Calculated properties

Task: estimate the HSE06 result for a C–F defect pair (C_N–F_i) in GaN (gallium(III) nitride) (remark: C_N–F_i can rearrange into a lower defect).
Answer: metastable transition level above valence band (0/-1) 2.52 eV, metastable transition level below conduction band (0/-1) 0.67 eV, metastable transition level above valence band (-1/-2) 1.41 eV and metastable transition level below conduction band (-1/-2) 1.79 eV